Simulation summary

hybrid DFT (HSE06) gives a tin-site vacancy in amorphous SnO$_2$ (mean over sites) (remark: this method failed its lab check; a learned potential made the glass) a defect U_eff, charge state -3 of -0.65 eV.